Formula  Space group  System  Method  Remark  Result
cooperite (PtS)  -  (100) biaxial strain, ε<sub>∥</sub> = -4.5%, ε<sub>⊥</sub> = 0  GFN1-xTB (tight binding)  -  E<sub>strained</sub> − E<sub>unstrained</sub> 90.07 meV/atom; average in-plane stress (σ<sub>xx</sub> + σ<sub>yy</sub>)/2 (tensile > 0) -19.29 GPa
ZrTe<sub>5</sub>  Cmcm, #63  uniaxially strained by -0.75% along [001]  SCAN+rVV10  -  E<sub>strained</sub> − E<sub>unstrained</sub> 0.415 meV/atom; σ (uniaxial, tension positive) -0.520 GPa
CaCuFeGe<sub>2</sub>  I-4m2, #119  biaxially strained by -2.4% in the (001) plane  SevenNet-l3i5 (machine-learned potential)  not the ground state  E<sub>strained</sub> − E<sub>unstrained</sub> 6.659 meV/atom; average in-plane stress (σ<sub>xx</sub> + σ<sub>yy</sub>)/2 (tensile > 0) -2.646 GPa
rock-salt TiC  Fm-3m, #225  uniaxially strained by +2% along [111]  PET-MAD-S 1.6 (machine-learned potential)  -  E<sub>strained</sub> − E<sub>unstrained</sub> 5.200 meV/atom; σ (uniaxial, tension positive) 8.329 GPa
Pd<sub>4</sub>Se  P-42<sub>1</sub>c, #114  uniaxially strained by +3.6% along [001]  PET-OMAD-S (machine-learned potential)  -  E<sub>strained</sub> − E<sub>unstrained</sub> 4.344 meV/atom; σ (uniaxial, tension positive) 2.299 GPa
cotunnite HfO2  Pnma  -1% uniaxial strain along [010]  DFT (PBEsol)  -  E<sub>strained</sub> − E<sub>unstrained</sub> 0.883 meV/atom; σ (uniaxial, tension positive) -2.910 GPa
Mg<sub>2</sub>AgGaTe<sub>4</sub>  I-42m, #121  uniaxial [001] strain of +4.5%, laterally clamped  DFT (r2SCAN)  -  E<sub>strained</sub> − E<sub>unstrained</sub> 10.41 meV/atom; σ (uniaxial, tension positive) 2.260 GPa
In<sub>5</sub>GaAsPSb<sub>4</sub>  Cm, #8  uniaxially strained by -0.5% along [100]  DFT (r2SCAN)  -  E<sub>strained</sub> − E<sub>unstrained</sub> 0.122 meV/atom; σ (uniaxial, tension positive) -0.250 GPa
SbS  P-3m1, #164  +0.75% shear, axes [11-20] and [0001]  PET-OMat-S+D3(BJ) (machine-learned potential)  -  E<sub>strained</sub> − E<sub>unstrained</sub> 0.093 meV/atom; shearing stress 0.159 GPa
thortveitite-type Sc<sub>2</sub>Ge<sub>2</sub>O<sub>7</sub>  C2/m, #12  (100) biaxial strain, ε<sub>∥</sub> = +1.5%, ε<sub>⊥</sub> = 0  DFT (r2SCAN)  -  E<sub>strained</sub> − E<sub>unstrained</sub> 5.694 meV/atom; average in-plane stress (σ<sub>xx</sub> + σ<sub>yy</sub>)/2 (tensile > 0) 4.763 GPa
RuIn<sub>3</sub>  P4<sub>2</sub>/mnm, #136  biaxially strained by +3% in the (110) plane  DFT (r2SCAN)  -  E<sub>strained</sub> − E<sub>unstrained</sub> 20.74 meV/atom; average in-plane stress (σ<sub>xx</sub> + σ<sub>yy</sub>)/2 (tensile > 0) 4.743 GPa
Sc<sub>3</sub>RhNi<sub>2</sub>Ge<sub>3</sub>  Amm2, #38  +2.25% shear, axes [001] and [010]  PET-OMAD-S (machine-learned potential)  -  E<sub>strained</sub> − E<sub>unstrained</sub> 1.809 meV/atom; shearing stress 1.641 GPa
HfTi4C5  R-3m  +3% uniaxial strain along [11-20]  GFN1-xTB (tight binding)  -  E<sub>strained</sub> − E<sub>unstrained</sub> 9.191 meV/atom; σ (uniaxial, tension positive) 9.242 GPa
Sc<sub>2</sub>ZnSb<sub>4</sub>  P-4m2, #115  biaxially strained by -0.8% in the (001) plane  PET-MAD-S 1.6 (machine-learned potential)  -  E<sub>strained</sub> − E<sub>unstrained</sub> 1.017 meV/atom; average in-plane stress (σ<sub>xx</sub> + σ<sub>yy</sub>)/2 (tensile > 0) -0.845 GPa
InAlN<sub>2</sub>  Pmn2<sub>1</sub>, #31  uniaxial [010] strain of +1.6%, laterally clamped  DFT (PBEsol)  -  E<sub>strained</sub> − E<sub>unstrained</sub> 2.821 meV/atom; σ (uniaxial, tension positive) 4.765 GPa
Mg3BN3  P63/mmc  -3% biaxial strain in the (0001) plane  DFT (PBEsol)  -  E<sub>strained</sub> − E<sub>unstrained</sub> 17.01 meV/atom; average in-plane stress (σ<sub>xx</sub> + σ<sub>yy</sub>)/2 (tensile > 0) -7.636 GPa